| Formula | Symmetry | System | Theory | Remark | Calculated energy band gap [eV] | experiment |
|---|---|---|---|---|---|---|
| ZrNi<sub>2</sub>Si<sub>2</sub> | I4/mmm | - | WC | - | 0.00 | - |
| C14H14O3S | P-1 | - | DFT-HSE06 | - | 3.51 | - |
| NaInS2 | R-3m | - | an optimally tuned hybrid with spin-orbit coupling | - | 3.24 | band gap = 2.3 eV |
| Zr<sub>2</sub>PdPtCu<sub>2</sub>In<sub>2</sub> | P-4m2 | - | DFT-HSE06 | - | 0.00 | - |
| K<sub>3</sub>InCl<sub>6</sub> | P2<sub>1</sub>/c | - | DFT-HSE06 | - | 5.02 | - |
| CuHgInTe3 | C222 | - | DFT-HSE06 | - | 0.63 | - |
| Ba<sub>3</sub>Cu<sub>4</sub>Al<sub>2</sub> | C2/m | - | DFT-r2SCAN | - | 0.00 | - |
| ordered Al<sub>0.25</sub>In<sub>0.75</sub>OCl | Fmm2 | - | DFT (LDA) | - | 2.77 | - |
| KLiZnSe<sub>2</sub> | I-4m2 | on the lattice of KLiZnS2 | DFT-HSE06 | - | 3.29 | - |
| CH<sub>7</sub>Ga<sub>3</sub>O | P-1 | at 1.5 GPa | PBEsol+D3(BJ) | - | 2.31 | - |
| ScTi<sub>2</sub>O<sub>5</sub> | Cc | - | DFT-HSE06 | - | 1.46 | - |
| SrTiH<sub>5</sub> | Pnma | - | DFT-HSE06 | - | 1.84 | - |
| Ba3YAl2O8 | P2/c | - | DFT-HSE06 | - | 2.32 | - |
| Na<sub>2</sub>TmSbTe<sub>4</sub> | P2/m | - | DFT-HSE06 | 4f levels left out | 1.41 | - |
| 18H-SiC | P3m1 | - | DFT-r2SCAN | - | 2.36 | SiC (6H): band gap = 3.02 eV (below 5 K) |
| BaSe<sub>2</sub> | Pa-3 | - | DFT-HSE06 | - | 2.77 | - |
| PbHfSe<sub>3</sub> | Amm2 | - | DFT-HSE06 | - | 0.71 | - |
| Si4AsN3O2 | P1 | P1 order with 42% unlike pairs | GW (G0W0 from HSE06) | - | 5.32 | - |
| Na<sub>2</sub>SrGeCl<sub>6</sub> | R3 | on the lattice of Ag2SrGeCl6 | DD-r2SCANH | - | 6.54 | - |
| Ta<sub>3</sub>C<sub>2</sub> | R-3c | - | DFT-r2SCAN | - | 0.00 | - |
| ZnHfO3 | I4/mcm | - | DFT-r2SCAN | - | 1.18 | - |
| LiAgPo | F-43m | - | r2SCAN+rVV10 | - | 0.13 | - |
| RbBaMoF<sub>6</sub> | P-31c | - | DFT-HSE06 | - | 4.07 | - |
| C<sub>8</sub>H<sub>10</sub>N<sub>2</sub>O<sub>6</sub> | P1 | - | M11 | - | 9.75 | - |
| TiNb<sub>5</sub>Ge<sub>3</sub> | R3 | - | DFT-r2SCAN | - | 0.00 | - |
| Au4AgSn3 | Pmm2 | - | DFT-HSE06 | - | 0.00 | - |
| RuS | P63/mmc | - | DFT-HSE06 | - | 0.00 | - |
| Ba2TiMnSe6 | P-3m1 | (10-10) surface, 12.0 Å film | DFT-r2SCAN | not the ground state | 0.00 | - |
| Hf<sub>2</sub>TiGe<sub>2</sub> | P4/mbm | - | DFT-HSE06 | - | 0.00 | - |
| Ra<sub>2</sub>AcRuO<sub>6</sub> | C2/m | - | DFT-HSE06 | - | 2.50 | - |
| Y<sub>2</sub>AsO | R-3m | - | DFT-r2SCAN | - | 0.00 | - |
| ZrH<sub>2</sub>Te | R3m | - | DFT-HSE06 | - | 0.66 | - |